| crystal | space group | theory | result |
|---|---|---|---|
| LiGaS2 | Pca21 | DFT-PBEsol | unit-cell volume 326.8 Å³; number of formula units Z 4 |
| scheelite-type LuVO4 | I41/a | PET-OMAD-S+D3(BJ) (machine-learned potential) | unit-cell volume 265.1 Å³; number of formula units Z 4; volume per atom 11.05 Å³ |
| cubic BaNbO3 | - | DFT-r2SCAN | unit-cell volume 68.88 Å³; number of atoms in the cell 5 |
| monoclinic CsZnAsO4 | P21/c | DFT-r2SCAN | unit-cell volume (Z = 4) 501.8 Å³ |
| orthorhombic Mn3Fe9Si4 | Amm2 | DFT-r2SCAN | unit-cell volume (Z = 2) 375.7 Å³ |
| tetragonal Zr4Cu3 | I4/mmm | DFT-r2SCAN | unit-cell volume 254.7 Å³; number of formula units Z 2 |
| La3CuO5 | P21/m | DFT-r2SCAN | unit-cell volume 313.4 Å³; number of formula units Z 2; volume per atom 17.41 Å³ |
| RbGeAs | P3m1 | SCAN+rVV10 | unit-cell volume 85.72 Å³; number of formula units Z 1 |
| SiB2CS2 | R3m | r2SCAN+rVV10 | unit-cell volume (hexagonal axes) 455.8 Å³; number of formula units Z 6; volume per atom 12.66 Å³ |
| Ca3Ce3Sn2 | Pmmm | PET-OMat-S (machine-learned potential) | unit-cell volume 238.2 Å³; number of formula units Z 1 |
| trigonal VWS2Se2 | P3m1 | PBE+D3(BJ) | unit-cell volume 109.1 Å³; number of atoms in the cell 6 |
| monoclinic LiNiO2 | C2/m | r2SCAN+U+rVV10 | unit-cell volume 66.16 Å³; number of atoms in the cell 8; volume per atom 8.270 Å³ |
| orthorhombic MgZnO2 | Pmn21 | r2SCAN+rVV10 | unit-cell volume 187.5 Å³; number of atoms in the cell 16; volume per atom 11.72 Å³ |
| tetragonal Ag8Ge | I4/mmm | SOGGA11 | unit-cell volume (18 atoms) 332.6 Å³; volume per atom 18.48 Å³ |
| BaMg2PtSi | I4mm | optB86b-vdW | unit-cell volume (Z = 2) 231.4 Å³ |
| orthorhombic TaO2 | Pbca | DFT-PBE | unit-cell volume 262.0 Å³; number of formula units Z 8 |